{"compound": "tetragonal SnGeS4", "space_group": "I-4", "method": "r2SCAN", "conventional cell volume [Å³]": 318.2, "number of formula units Z": 2, "volume per atom [Å³]": 26.52}
{"compound": "proustite silver thioarsenite", "method": "PET-OMat-S (machine-learned potential)", "unit cell volume (hexagonal axes) [Å³]": 954.9, "number of formula units Z": 6, "volume per atom [Å³]": 22.74}
{"compound": "orthorhombic MoReVNbB4", "space_group": "Amm2", "method": "PBEsol", "unit cell volume (Z = 4) [Å³]": 320.4, "volume per atom [Å³]": 10.01}
{"compound": "Ba2LuO3Cl", "space_group": "P4/nmm", "method": "MACE-MPA-0 (machine-learned potential)", "unit cell volume [Å³]": 288.0, "number of atoms in the cell": 14}
{"compound": "hexagonal molybdenum phosphide", "method": "SCAN", "unit-cell volume [Å³]": 28.61, "number of formula units Z": 1}
{"compound": "NiO", "space_group": "R-3m", "method": "PET-OMat-S (machine-learned potential)", "cell volume (hexagonal axes) [Å³]": 56.57, "number of formula units Z": 3}
{"compound": "tetragonal GaLu4Mg3", "space_group": "P4/mmm", "method": "PET-OMAD-S (machine-learned potential)", "unit-cell volume [Å³]": 188.1, "number of formula units Z": 1}
{"compound": "orthorhombic AlInN2", "space_group": "Pna21", "method": "r2SCAN", "unit-cell volume [Å³]": 203.6, "number of formula units Z": 4}